Computed values

Nb8V (space group I4/mmm, No. 139) by r2SCAN meta-GGA → Bader partial charge averaged over Nb sites -0.02 e, Bader partial charge averaged over V sites 0.19 e
I-42m Cu2ZnGeS4(001) on Fm-3m ScN(100) by r2SCAN+rVV10 → interface separation energy 1.12 J/m², shortest interatomic distance across the interface 1.94 Å, interface dipole potential 1.01 eV